Computed values

compound; space group; functional; calculated lowest direct energy gap with spin–orbit effects [eV]
ScIrCl6; C2; r2SCAN+rVV10; 2.33
LiAlPo2; I-42d, No. 122; r2SCAN+rVV10; 1.09